Formula, Symmetry, Case, Method, Result
C3H12Li2N6O7S, "C2/c, no. 15", -, r2SCAN+rVV10, electron occupation of the 2p subshell per carbon atom 1.6; occupied C 2p band centre relative to the VBM -5.71 eV; electron occupation of the 2p subshell per oxygen atom 4.9; occupied O 2p band centre relative to the VBM -2.61 eV; electron occupation of the 2p subshell per nitrogen atom 4.2; occupied N 2p band centre relative to the VBM -4.64 eV
Al2PAs, "P3m1, no. 156", "+2.4% biaxial strain in the (0001) plane, other dimensions held", DFT-r2SCAN, softest optical mode frequency at q = 0 (negative if unstable) 97.70 1/cm
K2CdTiO4, "I-4, no. 82", +1.12% shear strain between [001] and [110], DD-RSH-CAM, computed smallest direct gap 6.825 eV
Ta3MoN4, P-6m2, -, DFT-r2SCAN, phonon-induced electrical resistivity parallel to the basal plane at 300 K 31.96 μΩ-cm; phonon-limited resistivity along the c axis at 300 K 34.17 μΩ-cm; EPC constant λ 0.632; electronic mean free path at T = 300 K 5.304 nm